First-principles data

At the r2SCAN+SOC level, Zn₂Rh₃Mo (P4/mmm, #123) shows a unit cell volume of 82.29 Å³ and a number of atoms in the cell of 6. At the PBE level, ZrSiC₂ (P6₃mc, #186) shows a unit cell volume (8 atoms) of 107.8 Å³. At the HSE06 level, AlIn₂PAs₂ (P3m1, #156) shows a unit cell volume of 307.0 Å³ and a number of atoms in the cell of 12. According to r2SCAN, CdCu₂Y₂ (P4/mbm, #127) has a unit cell volume of 210.0 Å³ and a number of atoms in the cell of 10. At the GFN1-xTB (tight binding) level, SiGe₉ (R3m, #160) shows a unit cell volume (hexagonal axes) of 723.5 Å³ and a number of formula units Z of 3. At the r2SCAN level, rutile TiO2 (P42/mnm) shows a unit cell volume of 62.70 Å³ and a number of atoms in the cell of 6. According to r2SCAN, natisite-type TiNa₂GeO₅ has a unit cell volume (Z = 2) of 226.8 Å³. At the PBEsol level, sarcopside-type Ni₃P₂O₈ shows a unit cell volume (Z = 2) of 270.7 Å³. At the HSE06 level, CsPF₄ (C2, #5) shows a unit cell volume of 261.3 Å³ and a number of atoms in the cell of 12. At the HSE06 level, SnPd₅Si (P4/mmm, #123) shows a unit cell volume of 109.0 Å³ and a number of formula units Z of 1. According to r2SCAN+rVV10, Tl2TbBiS4 (P2/m) has a unit cell volume of 210.9 Å³ and a number of formula units Z of 1. At the HSE06 level, AuRbH₂I₄ (I222, #23) shows a unit cell volume (Z = 2) of 573.6 Å³. According to MACE-MPA-0 (machine-learned potential), CsBr₃ (caesium tribromide) (R3̄m, #166) has a unit cell volume (hexagonal axes) of 506.9 Å³ and a number of atoms in the cell of 12. At the ωB97X level, ordered Mg₀.₅Zn₀.₅SiSbAs (C2, #5) shows a unit cell volume (16 atoms) of 407.9 Å³. At the PBEsol level, Pb₂SeTe (R3̄m, #166) shows a unit cell volume (hexagonal axes) of 369.9 Å³ and a number of formula units Z of 3. At the r2SCAN level, SnPb₂Se₂Te (Immm, #71) shows a unit cell volume (Z = 2) of 365.0 Å³. According to LDA, Sb4Te4SeS (P2/m) has a unit cell volume (10 atoms) of 285.8 Å³ and a volume per atom of 28.58 Å³. According to r2SCAN-L, V₃TiC₄ (Pmm2, #25) has a unit cell volume of 94.43 Å³ and a number of formula units Z of 1. At the r2SCAN level, ZnCo₄Fe₁₁Hf₈ (Pmm2, #25) shows a unit cell volume of 346.3 Å³ and a number of atoms in the cell of 24. At the r2SCAN level, CaNF (C2, #5) shows a unit cell volume (48 atoms) of 634.6 Å³ and a volume per atom of 13.22 Å³. At the r2SCAN level, Ag₁₅Mn₂O₃ (P3̄m1, #164) shows a unit cell volume (Z = 1) of 314.0 Å³. According to r2SCAN+rVV10, ZnTa2O6 (Imm2) has a unit cell volume (Z = 2) of 215.1 Å³ and a volume per atom of 11.95 Å³. According to PBE+U, ordered PbZr₀.₅Ti₀.₅O₃ (Fm3̄m, #225) has a unit cell volume of 544.4 Å³ and a number of atoms in the cell of 40. At the PBEsol level, Sn₂Al₃FeY₃ (P6̄2m, #189) shows a unit cell volume of 188.1 Å³ and a number of atoms in the cell of 9.